{"formula": "SrCu2SiSSe3", "sg": "P1", "xc": "PET-MAD-S 1.6+D3(BJ) (machine-learned potential)", "unit cell volume (Z = 1) [Å³]": 175.2}
{"formula": "pyrite cobalt disulphide", "xc": "GGA-PBE", "unit cell volume (12 atoms) [Å³]": 167.0}